Simulation summary

## MAX-phase Hf₂SnN
HSE06 results
volume of the unit cell (8 atoms): 133.0 Å³

## MgGeAsP (I2₁2₁2₁)
PBE results
conventional cell volume: 384.2 Å³
number of atoms in the cell: 16

## Zr₄ZnCd (P4/nmm)
PBEsol results
unit cell volume (12 atoms): 245.5 Å³

## K₂ZnZrO₄ (F4̄3m)
PBEsol results
unit cell volume: 702.7 Å³
number of atoms in the cell: 32
volume per atom: 21.96 Å³

## Ba₃Pt₄Al₄ (Cmcm)
r2SCAN results
unit-cell volume (44 atoms): 1052 Å³

## SnMoTe₄ (P2/m)
rev-vdW-DF2 results
unit cell volume (Z = 1): 172.4 Å³

## RuPb₂ (I4/mcm)
r2SCAN+SOC results
unit cell volume: 260.6 Å³
number of formula units Z: 4

## La₅Ag (P4/mmm)
optB88-vdW results
unit cell volume (6 atoms): 209.3 Å³
volume per atom: 34.88 Å³

## LaNbO₄ (P4̄m2)
SevenNet-0+D3(BJ) (machine-learned potential) results
remark: doubtful
unit cell volume (6 atoms): 73.72 Å³

## RbNaO₂ (Pmmn)
PBE+D3 results
unit cell volume: 424.7 Å³
number of atoms in the cell: 24
volume per atom: 17.70 Å³

## TiVCo₂Bi₂ (P4̄m2)
r2SCAN+rVV10 results
remark: doubtful
cell volume V: 106.1 Å³
number of atoms in the cell: 6

## Ba₂IrPtO₆ (Fm3̄m)
vdW-DF results
conventional cell volume (Z = 4): 578.2 Å³

## BaSrNbTiO₆ (Pmmm)
MACE-MPA-0 (machine-learned potential) results
unit-cell volume: 133.7 Å³
number of atoms in the cell: 10

## C₆H₂₂BiCl₆N₃O (P1̄)
r2SCAN+rVV10 results
unit cell volume (78 atoms): 845.5 Å³

## Cs₂LiAlAs₂ (Ibam)
optB86b-vdW results
cell volume (24 atoms): 684.5 Å³

## TiCoRhCu (F4̄3m)
r2SCAN results
volume of the conventional unit cell: 206.3 Å³
number of atoms in the cell: 16